We ran hybrid DFT (HSE06) on MgSb2Se4 (space group C2/m) and found that its theoretical least direct gap is 1.55 eV, its theoretical band gap with spin-orbit coupling is 1.21 eV and its theoretical least direct gap with spin-orbit coupling is 1.48 eV.